First-principles data

A random alloy of Zr0.238Ti0.762Te2 (P-3m1) was studied in r²SCAN+rVV10, where its V/N equals 28 A^3/atom.
TiCoIrSn intermetallic (F$\bar{4}$3m) was studied in r2SCAN, where its ΔE$_{hull}$ equals 1 meV atom⁻¹, its cohesive energy of the solid equals 5.49 eV per atom, its calculated density equals 11.42 g/cm3 and its formation energy E$_{f}$ calculated with spin–orbit coupling (SOC) equals -0.534 eV per atom.